DFT results

According to DFT (PBEsol), Li₂RhF (space group No. 166) has a ρ(300 K) for 8 nm × 8 nm wire of 14.8 μΩ cm. According to PBEsol+D3(BJ), LiBeAs (space group No. 129) has a theoretical direct gap E_g,dir of 1.430 eV. At the anisotropic Eliashberg theory in PBEsol level, Nb₂Be₂Al (space group No. 43) shows a superconducting transition temperature from anisotropic Eliashberg theory of 0.7 K. According to r2SCAN meta-GGA, YTc₂Si₂ (space group No. 139) (remark: the magnetic order is undecided) has a magnetization M of 0.09 μB per atom. At the r²SCAN+U level, Rb₂LiFeF₆ (space group No. 225) shows a volumetric mass density of 4.19 g/cm³ and an energy above the convex hull of competing phases of -8 meV per atom. According to r²SCAN with independent particles and HSE06's gap, where absorption reaches 1 per μm, tetragonal LiBO₂ (gap: HSE06, wavelength: 589, thickness: 500) (remark: by direct transitions alone, 1.09 eV above the indirect gap) has a threshold energy hν for an absorption coefficient of 1 per micron of 10.30 eV. Measurements on Li2GeO3 (Cmc21) find a density of 3.5 g/cm³ (single crystal, 293 K, ultrasonic velocity). According to r2SCAN meta-GGA, Li₂GeO₃ (space group No. 62) has a volumetric mass density of 3.49 g/cm³, an energy above the convex hull of competing phases of 12 meV per atom and an E_coh per atom of 4.71 eV per atom. According to Stillinger-Weber (force field), cubic ZnS (biaxially strained by +1% in the (001) plane) has a strain energy E_s of 1.008 meV per atom and an average in-plane normal stress (+ tensile, − compressive) of 0.810 GPa. At the HSE06 hybrid DFT level, CuAu-ordered GaAlN₂ (space group No. 115) ((001) plane strained biaxially by +2.4%, remaining dimensions unchanged) shows a theoretical E_gap of 3.81 eV. According to r2SCAN meta-GGA, Fe₄IrAl₈ (space group No. 139) has a theoretical E_gap of 0.00 eV. According to r2SCAN meta-GGA, LiYSi (space group No. 189) (ISPIN = 1) has a volume per atom of 20.2 Å³ per atom. At the r2SCAN meta-GGA level, Li₃Fe₃Sb₂O₁₂ (space group No. 1) shows a volumetric mass density of 5.01 g/cm³, an energy above the convex hull of competing phases of 48 meV per atom and an E_coh per atom of 4.59 eV per atom. According to EAM (force field), TaTiMo₂ (space group No. 225) (remark: without LO-TO splitting) has an ω_max(Γ) of 243 cm^-1. At the r²SCAN+rVV10 level, SrHg₃ (space group No. 194) shows a volume per atom of 26.4 Å³ per atom. At the r²SCAN, harmonic level, Co2NiBe2B (space group Cmcm) (element: Ni) shows a min. optical phonon freq. at Γ (DFT-r2SCAN, neg. if imag.) of 167 cm^-1, an ω_max(Γ) (r2SCAN, no LO-TO splitting) of 582 cm^-1, a r2SCAN frequency of the softest cell-doubling mode (imaginary shown as negative) of 118 cm^-1, a r2SCAN imaginary soft-mode frequency (most negative value, 0 if none) of 0 cm^-1, an ω_max (r2SCAN) of 584 cm^-1 and a phonon DOS centroid (r2SCAN) of 366 cm^-1. At the r2SCAN meta-GGA level, U₃Rh₄Ge₄ (space group No. 8) (remark: the magnetic order is undecided) shows a maximum local moment m_max of 2.10 μ_B, a volume magnetization μ_0M of 0.34 T and a Fermi-level spin polarization magnitude of 42 %. At the r²SCAN+D4 level, Zn(IO₃)(OH) (space group No. 9) shows a theoretical E_gap of 3.96 eV. At the r2SCAN meta-GGA level, Rb₄Au₉ (space group No. 166) shows a magnetization M of 0.00 μB per atom. At the r²SCAN+rVV10 level, KAg₂LaTe₄ (space group No. 9) shows a volumetric mass density of 6.36 g/cm³ and an E_coh per atom of 3.58 eV per atom. At the DFT (PBE) level, double perovskite Ca₂CrOsO₆ shows a volumetric mass density of 6.14 g/cm³, an energy above the convex hull of competing phases of 77 meV per atom and an E_coh per atom of 5.64 eV per atom. In the lab, Cs2NaInF6 (Fm-3m) shows a density of 4.87 g/cm³ (K2NaCrF6 type, X-ray density). At the HSE06 hybrid DFT level, Cs₂NaInF₆ double perovskite shows a theoretical min. direct gap of 7.78 eV, a volumetric mass density of 4.76 g/cm³ and an energy above the convex hull of competing phases of -32 meV per atom. At the r²SCAN+rVV10 level, LiInCl₄ (space group No. 13) shows a highest zone-centre vibrational wavenumber excluding the longitudinal-optical (LO) shift of 316 cm^-1, a position of the strongest Raman peak between 120 and 400 cm⁻¹ of 305 cm^-1, an absolute Raman efficiency of the dominant line in the 120–400 cm⁻¹ window of 252.2 10⁻⁹ per cm and steradian, a total Raman efficiency S_tot in the 120–400 cm⁻¹ window without LO lines of 529.3 10⁻⁹ per cm and steradian and a fraction of the full spectrum's integrated Raman intensity due to the strongest line from 120 to 400 cm⁻¹ of 42 %. According to r²SCAN+rVV10, CsZrBrCl₆ (space group No. 12) has a ΔE_f of -1.76 eV per atom. At the r2SCAN meta-GGA level, SrCuSi₂O₆ (space group No. 87) shows a maximum local moment m_max of 0.68 μ_B, a volume magnetization μ_0M of 0.00 T and a lowest energy among non-FM spin configurations, referenced to FM of -6 meV per magnetic atom. At the r2SCAN meta-GGA level, KCd₄P₃ (space group No. 166) shows a theoretical E_gap of 0.34 eV. At the PBEsol+D3(BJ) level, K₃P (space group No. 225) shows an electron band mass of 0.15 mₑ. At the rev-vdW-DF2 level, GeICl (space group No. 59) shows a volume per atom of 31.1 Å³ per atom. As measured, unstrained GaAs (sphalerite, F-43m) has a band gap of 1.42 eV (298 K). According to HSE06@PBE, zinc-blende GaAs (space group F-43m) (+2.4% uniaxial strain along [110]) has a theoretical direct gap E_g,dir of 1.029 eV. At the HSE06@PBE level, a MgCd₂ZnS₄(112̄0) slab (space group No. 156) (d_slab = 8.0 Å) shows a conduction band minimum below the vacuum level of 3.58 eV. At the r²SCAN+rVV10 level, K₃NbO₂Br₄ (space group No. 38) shows a magnetization M of 0.00 μB per atom. At the r²SCAN+U+rVV10 level, Mn₃TeI₄ (space group No. 160) shows a volume per atom of 40.7 Å³ per atom. At the r²SCAN+rVV10 with independent particles and HSE06's gap, where absorption reaches 1 per μm level, CdInBr3 (space group Pnma) (remark: by direct transitions alone, 0.45 eV above the indirect gap) shows a threshold energy hν for an absorption coefficient of 1 per micron of 3.12 eV.